First-principles data

Compound & Symmetry & Case & observed & Functional & Remark & Result \\
\hline
face-centered cubic Rh & - & - & heat capacity 25.4 J/(mol K) (fcc, 273 K) & r2SCAN & - & isochoric heat capacity CV at T = 50 K 5.3 J/(mol K); isochoric heat capacity CV at T = 100 K 15.3 J/(mol K); isochoric heat capacity CV at T = 200 K 21.9 J/(mol K); isochoric heat capacity CV at T = 298 K 23.5 J/(mol K); isochoric heat capacity CV at T = 600 K 24.6 J/(mol K); isochoric heat capacity CV at T = 1000 K 24.8 J/(mol K) \\
NiLa3 & Pnma & - & - & r2SCAN & - & vibrational entropy at 50 K 51.2 J/(mol K); vibrational entropy at 100 K 107.6 J/(mol K); vibrational entropy at 200 K 172.8 J/(mol K); vibrational entropy at 298 K 212.0 J/(mol K); vibrational entropy at 600 K 281.2 J/(mol K); vibrational entropy at 1000 K 332.0 J/(mol K) \\
CoFe2Se4 & C2/m & (010) surface, 3.5 Å film & - & PBEsol+DMFT & - & electronic specific heat coefficient Cel/T 56.049 mJ/(mol K²) \\
In3CoSc3Ge2 & P-62m & - & - & r2SCAN & - & distance to the convex hull 76 meV per atom; atomisation energy per atom 4.06 eV per atom; DOS at EF 0.30 per eV per atom; γ_bare 6.30 mJ/(mol K²); theoretical density 6.55 g/cm³ \\
Pt8Ru & I4/mmm & - & - & PBEsol+DMFT & - & electronic specific heat coefficient Cel/T 47.718 mJ/(mol K²) \\
TaPt6Ga & P4/mmm & - & - & r2SCAN & - & distance to the convex hull 0.0 meV per atom; atomisation energy per atom 6.25 eV per atom; DOS at EF 0.18 per eV per atom; γ_bare 3.36 mJ/(mol K²); theoretical density 19.25 g/cm³; formation energy per atom including spin-orbit coupling -0.618 eV per atom \\
Fe13Ge3 & Pm-3m & - & - & r²SCAN, harmonic, at constant volume & - & CV(298 K) from r2SCAN harmonic phonons 366 J/(mol K) \\
Y3C & R-3m & - & - & r2SCAN & - & distance to the convex hull 56 meV per atom; atomisation energy per atom 5.25 eV per atom; DOS at EF 0.47 per eV per atom; γ_bare 4.40 mJ/(mol K²); theoretical density 4.44 g/cm³ \\
Au17Ba2 & R-3m & element: Ba & - & a learned potential, harmonic, at constant volume, on a structure that the potential relaxed and DFT didn't & - & harmonic heat capacity at 298 K by a learned potential 466 J/(mol K) \\
SnBi12O20 & I23 & - & - & r2SCAN & - & vibrational entropy at 50 K 142 J/(mol K); vibrational entropy at 100 K 353 J/(mol K); vibrational entropy at 200 K 700 J/(mol K); vibrational entropy at 298 K 960 J/(mol K); vibrational entropy at 600 K 1482 J/(mol K); vibrational entropy at 1000 K 1891 J/(mol K) \\
Sn2PdCa & Cmcm & - & - & PBEsol+DMFT & - & electronic specific heat coefficient Cel/T 2.856 mJ/(mol K²) \\
PtHfSi & Pnma & - & - & r2SCAN & - & lowest q = 0 optical phonon frequency ν_opt (minus sign if imaginary) 74.06 1/cm; αV/3 (300 K) 7.806 ×10⁻⁶ K⁻¹; Grüneisen constant γ at 300 K 2.066; Cp(300 K) 69.06 J/(mol K); entropy at 298.15 K 94.68 J/(mol K) \\
ordered Hf0.875Ti0.125O2 & P-1 & - & - & r2SCAN & - & isochoric heat capacity CV at T = 50 K 7.8 J/(mol K); isochoric heat capacity CV at T = 100 K 21.9 J/(mol K); isochoric heat capacity CV at T = 200 K 43.8 J/(mol K); isochoric heat capacity CV at T = 298 K 56.1 J/(mol K); isochoric heat capacity CV at T = 600 K 69.0 J/(mol K); isochoric heat capacity CV at T = 1000 K 72.6 J/(mol K) \\
SnCs2As2O6 & P-3m1 & - & - & r2SCAN & - & vibrational entropy at 50 K 42 J/(mol K); vibrational entropy at 100 K 103 J/(mol K); vibrational entropy at 200 K 209 J/(mol K); vibrational entropy at 298 K 292 J/(mol K); vibrational entropy at 600 K 461 J/(mol K); vibrational entropy at 1000 K 595 J/(mol K) \\
BiFe6O26P6 & Pm & - & - & r²SCAN+U & - & distance to the convex hull 51 meV per atom; DOS at EF 0.17 per eV per atom; γ_bare 15.2 mJ/(mol K²); theoretical density 3.94 g/cm³; formation energy per atom including spin-orbit coupling -2.070 eV per atom \\
CoEuSiN & P4/nmm & - & - & r2SCAN & - & distance to the convex hull 0.0 meV per atom; atomisation energy per atom 5.07 eV per atom; DOS at EF 0.72 per eV per atom; γ_bare 6.80 mJ/(mol K²); theoretical density 7.32 g/cm³ \\
glassy (Al0.57B0.43)2O3 & - & - & - & r²SCAN+rVV10 & a learned potential made the glass & vibrational entropy at 300 K 1.54 k_B per atom; zero-point energy 108 meV per atom \\
Pt4HgZn3 & P4/mmm & - & - & r²SCAN, harmonic & - & upper-to-lower edge frequency ratio of the lowest phonon band gap (r2SCAN, 1 if no gap) 1; ZPVE (r²SCAN) 23.1 meV per atom; r2SCAN phonon entropy Sph(298 K) 325.6 J/(mol K) \\
In5IrLa3 & P-62m & - & - & r2SCAN & - & distance to the convex hull 0.0 meV per atom; atomisation energy per atom 4.15 eV per atom; DOS at EF 0.46 per eV per atom; γ_bare 9.81 mJ/(mol K²); theoretical density 8.14 g/cm³; formation energy per atom including spin-orbit coupling -0.722 eV per atom \\
EuScIn6 & P4/mmm & - & - & r2SCAN & - & distance to the convex hull 0.0 meV per atom; atomisation energy per atom 3.02 eV per atom; DOS at EF 0.47 per eV per atom; γ_bare 8.88 mJ/(mol K²); theoretical density 7.59 g/cm³ \\
Y5LaSe6 & C2/m & - & - & r2SCAN & - & distance to the convex hull 8 meV per atom; atomisation energy per atom 5.35 eV per atom; DOS at EF 0.53 per eV per atom; γ_bare 15.0 mJ/(mol K²); theoretical density 5.94 g/cm³ \\
Cu2F3 & Imm2 & - & - & r²SCAN+U & - & distance to the convex hull 147 meV per atom; DOS at EF 0.44 per eV per atom; γ_bare 5.20 mJ/(mol K²); theoretical density 4.99 g/cm³ \\
BaAg4Te3 & P4/mmm & - & - & r²SCAN+rVV10 & - & vibrational entropy at 50 K 114.4 J/(mol K); vibrational entropy at 100 K 224.0 J/(mol K); vibrational entropy at 200 K 354.4 J/(mol K); vibrational entropy at 298 K 432.0 J/(mol K); vibrational entropy at 600 K 570.4 J/(mol K); vibrational entropy at 1000 K 672.0 J/(mol K) \\
InIr2Mg4Ge & P-6m2 & - & - & r2SCAN & - & distance to the convex hull 58 meV per atom; atomisation energy per atom 3.82 eV per atom; DOS at EF 0.57 per eV per atom; γ_bare 10.80 mJ/(mol K²); theoretical density 7.59 g/cm³; formation energy per atom including spin-orbit coupling -0.389 eV per atom \\